First-principles data

FeCo4Ni7 [P-1], (010) facet | r2SCAN meta-GGA | r²SCAN adsorption energy of H2O: -0.84 eV
C13H21NaO4 [P1] | r²SCAN+rVV10 | ⟨V_Bader⟩(Na): 8.4 Å3 | ⟨V_Bader⟩(H): 6.1 Å3 | ⟨V_Bader⟩(C): 9.5 Å3 | ⟨V_Bader⟩(O): 17.4 Å3
Cs2PbCl2At2 [I4/mmm], at 3 GPa | HSE06 hybrid DFT | calculated minimum vertical band gap: 2.783 eV
orthorhombic vanadium pentoxide [Pmmn], O self-interstitial | r²SCAN+rVV10 with HSE06 band edges (remark: further charges may be stable) | (0/2-) level relative to the valence band maximum: 2.71 eV | (0/2-) level's depth below the conduction band minimum: 0.55 eV
Sr7Tc8O24 [P-4m2] | r2SCAN meta-GGA | crystallographic density D_x: 6.08 g/cc | formation energy ΔE_cp relative to the most competing phases: 16 meV per atom | cohesive energy: 5.68 eV per atom | total DOS at the Fermi energy: 0.43 per eV per atom
Sc3Ru3GeAs2 [P-62m] | r2SCAN meta-GGA | interband part of Im ε(ω) at a photon energy of 0.5 eV: 6.6 | interband part of Im ε(ω) at a photon energy of 0.75 eV: 9.1 | interband part of Im ε(ω) at a photon energy of 1 eV: 9.6 | interband part of Im ε(ω) at a photon energy of 1.25 eV: 13 | interband part of Im ε(ω) at a photon energy of 1.5 eV: 20 | interband part of Im ε(ω) at a photon energy of 2 eV: 19
NaLa2(CO3)3F [P-6m2], at 300 K | r2SCAN meta-GGA | κ_L along a in a single 100 nm grain: 2.0 W m⁻¹ K⁻¹ | grain-interior phonon thermal conductivity parallel to b at 100 nm grain size: 2.0 W m⁻¹ K⁻¹
NpPN [Cmcm] | r2SCAN meta-GGA | mean Bader charge on neptunium atoms: 2.04 e | mean Bader charge on phosphorus atoms: -0.62 e | mean Bader charge on nitrogen atoms: -1.42 e
ScAg8Al4 [I4/mmm] | r2SCAN meta-GGA | mean Bader charge on scandium atoms: 1.62 e | mean Bader charge on silver atoms: -0.73 e | mean Bader charge on aluminum atoms: 1.06 e
PaSnCl6 [R-3] | r²SCAN+rVV10 | magnitude of the Pa spin magnetic moment with spin-orbit coupling: 0.86 Bohr magnetons | spin contribution to the total magnetic moment with SOC: 0.93 μB per formula unit
Hg2P3Cl [C2/c] | HSE06 with spin–orbit coupling | S (undoped, highest-σ direction, 900 K): -229 μV/K | undoped Seebeck coefficient along the second-best conducting direction at 900 K: -415 μV/K | intrinsic thermopower along the third most conductive direction at 900 K: -248 μV/K
crystalline W3Tc/Al2O3 gate stack, interfacial oxygen 4.5 nm⁻² | r²SCAN with HSE06 band edges (remark: a learned potential made the glass; doubtful) | φ_Bp: 3.888 eV